First-principles data

r2SCAN + SOC predicts that TiCoRhCu (Pmmm) has a magnetocrystalline anisotropy coefficient of 0.11 MJ/m³, an E_MCA of 0.036 meV per magnetic atom and a spin magnetization of 0.19 T.
r2SCAN + SOC predicts that IrNi4Pt4 (I4/mmm, #139) has a magnetocrystalline anisotropy coefficient of 9.48 MJ/m³, an E_MCA of 1.4 meV per magnetic atom, a μ₀H_a of 39 T, a κ (magnetic hardness) of 5.63, a theoretical maximum energy product of 75 kJ/m³ and a spin magnetization of 0.61 T.
r2SCAN + SOC gives CuFePd (C2/m, #12) a magnetocrystalline anisotropy coefficient of 0.19 MJ/m³, an E_MCA of 0.047 meV per magnetic atom, a μ₀H_a of 0.48 T, a κ (magnetic hardness) of 0.49, a theoretical maximum energy product of 203 kJ/m³ and a spin magnetization of 1.01 T.
r2SCAN + SOC predicts that NbSe4V (P-6m2, #187) has a magnetocrystalline anisotropy coefficient of -2.10 MJ/m³, an E_MCA of -0.85 meV per magnetic atom and a spin magnetization of 0.17 T.
r2SCAN + SOC gives CoCu2Pd3 (P4/mmm, #123) a magnetocrystalline anisotropy coefficient of 1.02 MJ/m³ and an E_MCA of 0.50 meV per magnetic atom.
r2SCAN + SOC gives AlCoRuTa (F-43m, #216) a magnetocrystalline anisotropy coefficient of -1.08 MJ/m³ and an E_MCA of -0.37 meV per magnetic atom.
r2SCAN + SOC predicts that Ni4P2Ti (P42/mnm, #136) has a magnetocrystalline anisotropy coefficient of -0.060 MJ/m³, an E_MCA of -0.030 meV per magnetic atom and a spin magnetization of 0.10 T.
r2SCAN + SOC gives AsFe5 (Cmmm, #65) a magnetocrystalline anisotropy coefficient of 0.93 MJ/m³, an E_MCA of 0.086 meV per magnetic atom, a κ (magnetic hardness) of 0.51, a theoretical maximum energy product of 893 kJ/m³ and a spin magnetization of 2.12 T.
r2SCAN + SOC predicts that F6GaLiMn (P-31c, #163) has a magnetocrystalline anisotropy coefficient of -0.16 MJ/m³ and an E_MCA of -0.098 meV per magnetic atom.
r2SCAN + SOC gives LaFeGa6 (P4/mmm) a magnetocrystalline anisotropy coefficient of -0.43 MJ/m³ and an E_MCA of -0.40 meV per magnetic atom.
r2SCAN + SOC gives MnCo4Ni8 (C2/m) a magnetocrystalline anisotropy coefficient of 0.33 MJ/m³, an E_MCA of 0.022 meV per magnetic atom, a μ₀H_a of 0.60 T, a κ (magnetic hardness) of 0.47, a theoretical maximum energy product of 365 kJ/m³ and a spin magnetization of 1.36 T.
r2SCAN + SOC predicts that AgFePd2 (P4/mmm, #123) has a magnetocrystalline anisotropy coefficient of -1.05 MJ/m³, an E_MCA of -0.39 meV per magnetic atom and a spin magnetization of 0.76 T.
r2SCAN + SOC predicts that Co6FeMn (Amm2, #38) has a magnetocrystalline anisotropy coefficient of 0.24 MJ/m³, an E_MCA of 0.017 meV per magnetic atom, a μ₀H_a of 0.26 T, a κ (magnetic hardness) of 0.24, a theoretical maximum energy product of 424 kJ/m³ and a spin magnetization of 2.28 T.
r2SCAN + SOC gives Ni2Pt7 (P-31m, #162) a magnetocrystalline anisotropy coefficient of 4.70 MJ/m³ and an E_MCA of 1.9 meV per magnetic atom.
r2SCAN + SOC predicts that BaF7Sr2 (C2/m, #12) has a magnetocrystalline anisotropy coefficient of 0.012 MJ/m³, an E_MCA of 0.013 meV per magnetic atom and a spin magnetization of 0.07 T.
r2SCAN + SOC gives Co3Ni13 (Amm2) a magnetocrystalline anisotropy coefficient of 0.71 MJ/m³, an E_MCA of 0.047 meV per magnetic atom, a μ₀H_a of 1.7 T, a κ (magnetic hardness) of 0.90, a theoretical maximum energy product of 216 kJ/m³ and a spin magnetization of 1.04 T.
r2SCAN + SOC gives TaCo2Zn (Fm-3m) a magnetocrystalline anisotropy coefficient of -1.99 MJ/m³ and an E_MCA of -0.32 meV per magnetic atom.